First-principles data

Within PBEsol, Cd2SnSe4 (space group #82) is found to have a volume of the conventional unit cell of 387.8 Å³ and a number of atoms in the cell of 14.
Within MACE-MPA-0 (machine-learned potential), Fe7Pb (space group #139) is found to have a volume of the unit cell of 212.3 Å³ and a number of formula units Z of 2.
Within r²SCAN, Pd4Al3Pb (space group #146) is found to have a unit cell volume (hexagonal axes) of 383.6 Å³ and a number of formula units Z of 3.
Al2AsSb (space group #156) was studied in PET-MAD-S 1.6+D3(BJ) (machine-learned potential), where its unit cell volume (4 atoms) equals 103.2 Å³ and its volume per atom equals 25.79 Å³.
Na2V3SeO8 (space group #166) was studied in PBE+U, where its volume of the unit cell (hexagonal axes) equals 511.6 Å³, its number of atoms in the cell equals 42 and its volume per atom equals 12.18 Å³.
W2Ti2Ge3Si5 (space group P4mm) was studied in vdW-DF3-opt1, where its conventional cell volume equals 172.4 Å³ and its number of formula units Z equals 1.
HfPtS4 (space group P2/m) was studied in PBE+D3(BJ), where its volume of the conventional unit cell (6 atoms) equals 119.1 Å³.
Pb2SeBr2 (space group #166) was studied in LDA, where its unit cell volume (hexagonal axes, Z = 3) equals 458.5 Å³.
Within r2SCAN+rVV10, CsLiMgO2 (space group #12) is found to have a unit-cell volume (20 atoms) of 300.0 Å³.
Within PET-OMat-S (machine-learned potential), Ti2Fe2RhPtAl2 (space group P-4m2) is found to have a unit cell volume of 108.2 Å³ and a number of atoms in the cell of 8.
Within r²SCAN, SiB4As3 (space group #121) is found to have a volume of the unit cell of 215.5 Å³, a number of atoms in the cell of 16 and a volume per atom of 13.47 Å³.
Sr2CrRuO6 (space group #148) was studied in r²SCAN, where its volume of the conventional unit cell (hexagonal axes) equals 357.9 Å³, its number of formula units Z equals 3 and its volume per atom equals 11.93 Å³.